Crystal; Space group; Case; Theory; Relative permittivity ε_r (static, AMSET input); Effective polar phonon energy [meV]
Sr₃Ge₂P₄; P2₁/c, #14; -; phonons at Γ and the response to a field (r2SCAN+rVV10); 15.2; 31
KNaAl₂Sb₈; Pmn2₁, #31; temperature: 600, carriers: electrons, doping: 19; phonons at Γ and the response to a field (r2SCAN+rVV10); 15.7; 13
Sn3Te2Se; Pnma; temperature: 900, bands: hse06, carriers: electrons, doping: 19; phonons at Γ and the response to a field (r2SCAN+rVV10); 36.3; 17
Cu₂MgGeTe₄; I-42m, #121; -; phonons at Γ and the response to a field (r2SCAN+rVV10); 13.9; 28